Calculated properties

crystal & symmetry & method & result \\
\hline
sodium cadmium iridium oxide Na2CdIrO4 & P2/m & r2SCAN & magnetic moment per formula unit 1.00 μB \\
KHg2F8 & P-1 & r2SCAN & total magnetic moment per formula unit 0.00 μB \\